First-principles data

Calculations on Se (space group C2, monoclinic) with PET-OMAD-S (machine-learned potential) yield a maximum phonon frequency at Γ (simulation cell) of 217.7 cm^-1.
Calculations on PbTiO₃ (space group Imma, orthorhombic) with HSE yield a maximum phonon frequency at Γ (simulation cell) of 822.9 cm^-1.
With GGA-PBEsol, we obtain for Sr₃PbS (space group Pm3̄m, cubic) a maximum phonon frequency at Γ (simulation cell) of 282.2 cm^-1.
With HSE, we obtain for In₂GaBP₃Sb (space group Amm2, orthorhombic) a maximum phonon frequency at Γ (simulation cell) of 597.1 cm^-1 and an enthalpy of mixing ΔH_mix from the Amm2 end members In₃BP₃Sb and Ga₃BP₃Sb of 30.41 meV atom⁻¹.